{"formula": "PtBr2ClI", "sg": "C2/m", "xc": "rev-vdW-DF2", "unit cell volume [Å³]": 551.1, "number of atoms in the cell": 20}
{"formula": "LiRaF3", "sg": "R-3m", "xc": "r²SCAN+rVV10", "unit cell volume (hexagonal axes, Z = 9) [Å³]": 599.0}
{"formula": "SnZn2GeP4", "sg": "I-4", "xc": "r²SCAN+D3(BJ)-ATM", "unit cell volume [Å³]": 335.8, "number of formula units Z": 2}
{"formula": "CaSn(BO3)2", "sg": "R-3", "xc": "r²SCAN+U", "unit cell volume (hexagonal axes, Z = 3) [Å³]": 330.3}
{"formula": "CuBGeS4", "sg": "I-4", "xc": "MS0", "unit cell volume (Z = 2) [Å³]": 251.1}
{"formula": "K2FeAlO4", "sg": "C2221", "xc": "r²SCAN+U", "unit cell volume (32 atoms) [Å³]": 494.7, "volume per atom [Å³]": 15.46}
{"formula": "Ni2MgLa2", "sg": "P4/mbm", "xc": "DFT (r2SCAN)", "unit cell volume (10 atoms) [Å³]": 226.6}
{"formula": "dicopper antimonide", "sg": "P4/nmm", "xc": "MS-PBEl", "unit cell volume (Z = 2) [Å³]": 95.33}